{"formula": "Tl2Ag2TeS", "sg": "P21/m", "case": "carriers: holes, per-atom: 0.1", "xc": "r²SCAN", "superconducting critical temperature Tc at a hole concentration of 0.1 per atom in r2SCAN [K]": 2.5, "r2SCAN superconducting transition temperature from anisotropic theory with 0.1 holes per atom [K]": 2.6, "r2SCAN λep at a hole doping of 0.1 h⁺/atom": 1.08, "Allen–Dynes log-average phonon frequency (0.1 holes/atom, r2SCAN) [meV]": 2.7}
{"formula": "Bi2O6Sc", "sg": "P321", "xc": "r²SCAN", "ΔEf [eV atom⁻¹]": -1.7}
{"formula": "Hf3N4Na", "sg": "R-3m", "case": "(0001) facet", "xc": "GGA-PBEsol", "WF [eV]": 2.3}
{"formula": "ThIrSi3", "sg": "I4mm", "xc": "r²SCAN", "superconducting transition temperature for μ* = 0.10 [K]": 2.7, "superconducting transition temperature for μ* = 0.16 [K]": 0.90}
{"formula": "Pb5(PO4)3Cl", "sg": "P63/m", "case": "(10-12) surface, ending in O (out of Pb2O) over O (out of Pb2O2), O, half a plane of Pb2P2O2, Pb2O (out of Pb2O2), 2 Pb (out of Pb2O) and O, from the bulk band edges", "xc": "r²SCAN", "surface ionization energy [eV]": 6.6}
{"formula": "Ga2Pd8Sn", "sg": "Immm", "xc": "r²SCAN", "unscreened Drude ħω_p [eV]": 5.30, "lowest unscreened intraband plasma energy over electric-field directions [eV]": 5.05, "−ε′/ε″ (633 nm)": 0.34, "percentage of solar radiation absorbed by an opaque slab [%]": 34, "fraction of daylight transmitted by a 10-nm-thick film [%]": 23, "width of the hyperbolic region [eV]": 0.00}
{"formula": "GaLaRh2", "sg": "Pmmn", "xc": "r²SCAN", "mean net atomic charge of La from Bader analysis [e]": 1.45, "mean net atomic charge of Rh from Bader analysis [e]": -0.85, "mean net atomic charge of Ga from Bader analysis [e]": 0.24}
{"formula": "AgNdPb", "sg": "P63mc", "xc": "r²SCAN+SOC", "remark": "The undoped crystal's own electrons and holes change the coefficient by 10 μV/K or more up to 10²⁰ per cm³ at 300 K, up to 10²⁰ at 600 K and up to 10²⁰ at 900 K, and the second set's often at heavier doping and lower temperature too. Those values, of which some even have their sign reversed, hang on the overlap, and on giving electrons and holes the same relaxation time. r2SCAN can close a real gap. In the DFT code and without spin-orbit coupling, HSE06 gives these bands no gap", "thermoelectric power of the undoped crystal parallel to the a axis at 300 K [uV/K]": -17, "thermoelectric power of the undoped crystal parallel to the a axis at 600 K [uV/K]": -23, "thermoelectric power of the undoped crystal parallel to the a axis at 900 K [uV/K]": -23, "thermopower S (undoped, c direction, 300 K) [uV/K]": -46, "thermopower S (undoped, c direction, 600 K) [uV/K]": -73, "thermopower S (undoped, c direction, 900 K) [uV/K]": -74}
{"formula": "BaCaGaNi", "sg": "R3m", "xc": "r²SCAN+rVV10", "theoretical density [g cm⁻³]": 4.12}
{"formula": "FMo2O7Sc", "sg": "P2/c", "xc": "HSE", "calculated band gap [eV]": 4.0}
{"formula": "NO3Sc4", "sg": "Pm-3m", "xc": "r²SCAN", "shear modulus [GPa]": 138, "Young's modulus of elasticity [GPa]": 336, "lateral contraction ratio ν": 0.22, "theoretical density [g cm⁻³]": 4.55, "incompressibility K [GPa]": 200, "AU": 0.17}
{"formula": "CeIrSn", "sg": "P-62m", "xc": "r²SCAN", "largest on-site spin moment (sphere-integrated) [μB]": 0.75}
{"formula": "C3Ge3Sc4Ta2", "sg": "C2/c", "xc": "r²SCAN", "Ta-site Vzz [×10²¹ V/m²]": 7.59, "η of the EFG at Ta": 0.20, "unsigned quadrupole coupling constant (QCC) of Ta [MHz]": 582, "highest ν_NQR(Ta) [MHz]": 124}
{"formula": "Cu2HgSSnTe3", "sg": "Cm", "case": "(1 1 0) facet, Hg-terminated, with Te beneath", "xc": "r²SCAN+rVV10", "WF [eV]": 4.9}
{"formula": "Ag6LaZn2", "sg": "P4/mmm", "xc": "r²SCAN", "bulk resistivity times mean free path along the axis where the product is largest [×10⁻¹⁶ Ω m²]": 18.2}
{"formula": "Al3As2P", "sg": "P3m1", "case": "at 6 GPa", "xc": "r²SCAN", "volumetric strain [%]": -6.270}
{"formula": "Ba3Sc2ZrS7O2", "sg": "C2/m", "xc": "MACE-MPA-0 (machine-learned potential)", "cell volume per atom [Å³/atom]": 23}
{"formula": "Pb4SSeTe2", "sg": "P3m1", "xc": "GGA-PBEsol", "ΔEf [eV atom⁻¹]": -0.3}
{"formula": "HfO3Sr", "sg": "R-3c", "xc": "r²SCAN shifted to the HSE06 gap", "index of refraction at 589 nm for light polarized perpendicular to the c-axis": 1.99, "refractive index for 589 nm light polarised parallel to the c-axis": 1.97}
{"formula": "Cs3PmPr2S6", "sg": "C2/m", "case": "Zr_Pr, in the growth regime where the defect forms most readily", "xc": "r²SCAN+rVV10 with HSE06 band edges", "remark": "further charges may be stable", "formation energy E_f of the defect with charge +1 for a Fermi level at the top of the valence band [eV]": -1.94, "formation energy E_f of the defect with charge 0 for a Fermi level at the top of the valence band [eV]": 0.70, "formation energy E_f of the defect with charge -1 for a Fermi level at the top of the valence band [eV]": 4.14}
{"formula": "CoCuNi", "sg": "P3m1", "case": "at 4 GPa", "xc": "rMS-RPBEl", "net spin moment [μB per atom]": 0.8}
{"formula": "Hg3MgSe4", "sg": "P-43m", "case": "F_Se, in the growth regime where the defect forms most readily", "xc": "r²SCAN+rVV10 with HSE06 band edges", "formation energy for EF in the middle of the band gap [eV]": 1.27}
{"formula": "AsLaPd", "sg": "P-6m2", "xc": "r²SCAN", "shortest Pd–As bond length [Å]": 2.53, "shortest La–As bond length [Å]": 3.25}
{"formula": "C7Ge2Si3", "sg": "Amm2", "case": "at 3 GPa", "xc": "r²SCAN+rVV10", "unit-cell edge length a [Å]": 6.321, "cell parameter along the b axis [Å]": 2.902, "unit cell dimension c [Å]": 16.47, "theoretical density [g cm⁻³]": 3.446, "average nearest-neighbor distance [Å]": 1.614, "smallest first-neighbour distance of germanium [Å]": 1.773}